Computed values

crystal  space group  theory  remark  result
CaMn2P2  P21/m  HSE06  doubtful: it relaxed to a cell whose proportions differ from the given one's by over 8%; another spin order may be lower  total spin moment 10.00 μB/formula unit
RbBe2(BO3)F2  R32  r²SCAN+rVV10  -  net moment per formula unit 0.00 μB
YZrCo2  P4/mmm  HSE12s  other calculations of this phase find no net moment  magnetic moment 1.67 μB/formula unit
ε-dititanium nitride  P42/mnm  r2SCAN  -  net moment 0.00 μB/formula unit
Tl2SnSb2Se6  P-3  r²SCAN+rVV10  -  net magnetic moment 0.00 μB/formula unit
Hf4Co3Ni  R-3m  r2SCAN  -  magnetic moment per formula unit 2.02 μB
CrSnS3  P21/m  r²SCAN+rVV10  -  net magnetic moment 0.00 μB/formula unit
Fe3Pt2PdNi6  Pmm2  r2SCAN  another spin order may be lower  net moment per formula unit 15.29 μB
Nb3Mn2Ga3  Immm  r2SCAN  -  total magnetic moment 0.00 μB per formula unit
CaUSi2O7  C2  r²SCAN+U  -  net moment 2.00 μB/formula unit
Rb2Na4Co2O5  P42/mnm  r²SCAN+rVV10  -  total magnetic moment 0.00 μB per formula unit
NbW3  Pm-3n  r2SCAN  -  magnetic moment 0.00 μB/formula unit
filled skutterudite LaFe4Sb12  -  r2SCAN  -  net magnetic moment 0.00 μB/formula unit
Li4ScF7  F-43m  r2SCAN  -  magnetic moment 0.00 μB/formula unit
SrFeCuAs2  Cccm  r2SCAN  -  magnetic moment 0.00 μB/formula unit
gadolinium diboride  P6/mmm  r2SCAN  -  magnetic moment per formula unit 7.40 μB